Simulation summary

Compound	Functional	Remark	Result	measured
NaCl-type TbTe (100) deposited on K2NiF4-type Ba2ZrS4 (001)	r2SCAN+rVV10 with HSE06 band edges	this method failed a lab check: a barrier's change between two metals on one substrate; 4f levels left out	electron barrier -0.88 eV; hole barrier 2.24 eV	-
bixbyite-structured Y2O3 (110)–Ir (001) interface	r2SCAN+rVV10 with HSE06 band edges	-	electron barrier 2.57 eV	-
I4/mmm La2BiO2(101) on P4/nmm LaOF(101)	r2SCAN+rVV10 with HSE06 band edges	this method failed a lab check: a barrier's change between two metals on one substrate	electron barrier 1.83 eV; hole barrier 4.56 eV	-
Pb on Ge(110)	r2SCAN with HSE06 band edges	-	electron barrier 0.692 eV; hole barrier -0.0392 eV	Pb on Ge: Schottky barrier for electrons = 0.38 eV (300 K, n-type)
CsCl-type HoRh (100) deposited on layered perovskite Ca3Ti2O7 (100)	r2SCAN+rVV10 with HSE06 band edges	this method failed a lab check: a barrier's change between two metals on one substrate; 4f levels left out	electron barrier 0.84 eV; hole barrier 3.19 eV	-
Lu5Si3 contact to AlN (0001)	r2SCAN with HSE06 band edges	this method failed its lab check	electron barrier 1.91 eV; hole barrier 3.70 eV	-
V contact to AlSb (110)	r2SCAN with HSE06 band edges	this method failed a lab check: a barrier's change between two contacts on one III–V crystal; this method failed a lab check: a barrier's change between two nitrides or other such compounds on Si or Ge	electron barrier 0.681 eV; hole barrier 0.890 eV	-
orthorhombic NiSi (001) deposited on orthorhombic AgCu2PS4 (110)	r2SCAN+rVV10 with HSE06 band edges	this method failed a lab check: a barrier's change between two metals on one substrate	electron barrier 1.20 eV; hole barrier 1.30 eV	-
NaCl-type NdS (100) deposited on cubic Th3P4 (100)	r2SCAN+rVV10 with HSE06 band edges	this method failed a lab check: a barrier's change between two metals on one substrate; 4f levels left out	electron barrier -0.27 eV; hole barrier 0.81 eV	-
C (001) (diamond type)–Pd (001) interface	r2SCAN+rVV10 with HSE06 band edges	-	electron barrier 4.21 eV	-
monolayer SnSe on Bi(0001)	r2SCAN+rVV10 with HSE06 band edges	this method failed a lab check: a barrier's change between two contacts, against spectra	electron barrier 0.798 eV; hole barrier 0.747 eV	-